KCoTaS₃ (P2₁/m) was studied in r2SCAN, where its calculated E_gap with SO coupling equals 0.00 eV.

Within HSE06, a random alloy of Ca0.246Mg0.754O (Fm-3m) is found to have a calculated E_gap with SO coupling of 5.99 eV and a calculated band gap bowing parameter of 2.62 eV.

Zn₃Si₂As₆H₄ (Fdd2) was studied in r²SCANh, where its calculated E_gap with SO coupling equals 2.26 eV and its formation energy with respect to competing phases equals 48 meV atom⁻¹.

Rb₂MnU₂S₆ (C2/m) was studied in r²SCAN+rVV10, where its calculated E_gap with SO coupling equals 0.00 eV.

Fe₄Pd₃Pt (Pmma) was studied in r2SCAN, where its calculated E_gap with SO coupling equals 0.00 eV.

Within r2SCAN, Li6CeU2N6 (P-3) is found to have a calculated E_gap with SO coupling of 0.00 eV.

BaAgSn₂S₆ (C2/c) was studied in r²SCAN+rVV10, where its calculated E_gap with SO coupling equals 0.00 eV.

AgZnBi (C2/m) was studied in r²SCAN+rVV10, where its calculated E_gap with SO coupling equals 0.00 eV.

Within r²SCAN+rVV10, LiCa₂PaTe₄ (P2/m) is found to have a calculated E_gap with SO coupling of 0.00 eV.

YSc₃C₂Te₂ (P3m1) was studied in HSE06, where its calculated E_gap with SO coupling equals 0.00 eV.

Within r²SCAN+rVV10, PaHCl₂ (R3m) is found to have a calculated E_gap with SO coupling of 0.00 eV.

Within r2SCAN, Na₄Pa₃UN₈ (R-3m) is found to have a calculated E_gap with SO coupling of 1.01 eV.

Within HSE06, Pd5AlSb (P4/mmm) is found to have a calculated E_gap with SO coupling of 0.00 eV.

La₈Te (P-62m) was studied in r2SCAN, where its calculated E_gap with SO coupling equals 0.00 eV.

Within HSE06, the random-alloy phase of GaSbP (P content 24.4%) (F-43m) is found to have a calculated E_gap with SO coupling of 0.86 eV and a calculated band gap bowing parameter of 1.81 eV.

TaPd6Pt (I4/mmm) was studied in r2SCAN, where its calculated E_gap with SO coupling equals 0.00 eV.